First-principles data

Our DFT code (PBE) predicts that Au/Ag(111) at −1% strain has a d-band center of -3.57 eV, a minimum exchange energy with the second layer of -0.05 eV, a ΔE(OH) − ΔE_scaling(OH) of 0.09 eV and an oxygen reduction overpotential of 0.778 V.
VASP (RPBE) gives the Rh(111) surface a d-band center of -1.76 eV, a minimum exchange energy with the second layer of 0.00 eV, an oxygen reduction overpotential of 1.18 V, a hydrogen evolution overpotential of 0.17 V and an electrode potential for dissolution of 0.76 V.